{"formula": "Ga2Rh4O9", "sg": "P-3c1, #165", "xc": "HSE06 hybrid DFT", "formation energy [eV per atom]": -1.2}